First-principles data

Crystal	Symmetry	Functional	Remark	Result
hexagonal CeNi$_{3}$RhB	P6/mmm, #191	DFT (r2SCAN)	-	volume of the conventional unit cell 156.1 Å³; number of formula units Z 2
rock-salt TiN	Fm-3m	SCAN	-	conventional cell volume (Z = 4) 75.97 Å³; volume per atom 9.496 Å³
cubic TiCoGe	F$\bar{4}$3m, #216	DFT (r2SCAN)	-	unit cell volume (Z = 4) 178.0 Å³
CsP₂Zn₂	I4/mmm	DFT (r2SCAN)	-	cell volume 238.3 Å³; number of atoms in the cell 10
cubic CrCo$_{3}$	Pm$\bar{3}$m, #221	DFT (r2SCAN)	-	unit cell volume (4 atoms) 40.71 Å³
BaIr2	Fd-3m	DFT (r2SCAN)	-	cell volume 488.4 Å³; number of formula units Z 8
tetragonal SrPtZnAl$_{2}$	I4mm, #107	r2SCAN+D3(BJ)-ATM	-	cell volume V (Z = 2) 200.1 Å³
sulvanite-type Cu$_{3}$TaSe$_{4}$	-	PET-MAD-S 1.6 (machine-learned potential)	-	unit cell volume (8 atoms) 182.5 Å³; volume per atom 22.81 Å³
monoclinic Cr$_{5}$SBr$_{8}$	C2/m, #12	DFT (r2SCAN)	-	unit-cell volume (28 atoms) 752.1 Å³
orthorhombic TiNb	Cmmm, #65	PET-OMat-S (machine-learned potential)	-	cell volume V 70.74 Å³; number of formula units Z 2; volume per atom 17.68 Å³
monoclinic NaPa(AsO$_{4}$)$_{2}$	C2/m, #12	DFT (r2SCAN)	-	volume of the unit cell (24 atoms) 374.4 Å³; volume per atom 15.60 Å³
rhombohedral CdHgS$_{2}$	R3m, #160	DFT (PBEsol)	-	cell volume V (hexagonal axes) 301.9 Å³; number of formula units Z 3
tetragonal LaTi$_{2}$TaO$_{8}$	I$\bar{4}$m2, #119	DFT (PBE)	-	unit cell volume (Z = 2) 321.6 Å³; volume per atom 13.40 Å³
LuRe2	P63/mmc	DFT (r2SCAN)	-	unit cell volume (Z = 4) 214.9 Å³
HgAuBi2As2	Pm	optPBE-vdW	-	unit cell volume 165.3 Å³; number of atoms in the cell 6
tetragonal SrAlPd$_{2}$Ga	I$\bar{4}$m2, #119	rVV10	-	conventional cell volume (10 atoms) 210.3 Å³; volume per atom 21.03 Å³
triclinic MoTe$_{4}$Br	P$\bar{1}$, #2	rev-vdW-DF2	-	unit-cell volume (Z = 2) 363.0 Å³; volume per atom 30.25 Å³
orthorhombic Rb$_{2}$V$_{40}$Sb$_{11}$Se$_{4}$Br$_{2}$	Imm2, #44	r2SCAN+rVV10	-	volume of the unit cell (118 atoms) 2006 Å³
EuCo10Si2	P4/nmm	PBE+U	-	unit cell volume (Z = 2) 319.5 Å³
3R-CuCrO$_{2}$	-	r2SCAN+U+rVV10	-	volume of the unit cell (hexagonal axes, Z = 3) 129.8 Å³; volume per atom 10.82 Å³
rhombohedral SnAu	R$\bar{3}$m, #166	HSE12	doubtful: it relaxed to a cell whose proportions differ from the given one's by over 8%	unit cell volume (hexagonal axes) 133.0 Å³; number of formula units Z 3
monoclinic K$_{2}$LiVO$_{4}$	P2$_{1}$, #4	DFT (r2SCAN)	-	unit cell volume (16 atoms) 248.6 Å³
trigonal Sc$_{3}$Cu$_{2}$Ga	P$\bar{3}$m1, #164	DFT (r2SCAN)	-	unit cell volume (12 atoms) 211.0 Å³; volume per atom 17.58 Å³
Si2C3	Imma	HSE06+D3(BJ)	-	unit-cell volume 209.1 Å³; number of formula units Z 4
tetragonal Be$_{8}$Se$_{3}$S$_{5}$	P$\bar{4}$, #81	hybrid DFT (HSE06)	-	conventional cell volume 244.5 Å³; number of formula units Z 1
monoclinic CaAlPaO$_{5}$	C2/c, #15	DFT (r2SCAN)	-	cell volume (32 atoms) 461.4 Å³
tetragonal CrRh$_{4}$NiZn$_{2}$	P4/mmm, #123	DFT (r2SCAN)	-	unit cell volume (8 atoms) 103.5 Å³; volume per atom 12.94 Å³
tetragonal Hf$_{2}$Ti$_{3}$CN$_{4}$	I4mm, #107	DFT (PBEsol)	-	cell volume 207.7 Å³; number of formula units Z 2
C40 VSi$_{2}$	P6$_{4}$22, #181	DFT (PBE)	-	cell volume V 115.8 Å³; number of formula units Z 3
cubic WMn$_{2}$Ga	Fm$\bar{3}$m, #225	hybrid DFT (HSE06)	-	unit cell volume (16 atoms) 239.3 Å³
polar orthorhombic ZrO$_{2}$	-	DFT (PBEsol)	-	cell volume 134.8 Å³; number of formula units Z 4
tetragonal Ti$_{2}$Ru$_{4}$Ni$_{2}$Al$_{3}$Si	I4mm, #107	PET-OMat-S (machine-learned potential)	-	cell volume V (24 atoms) 321.2 Å³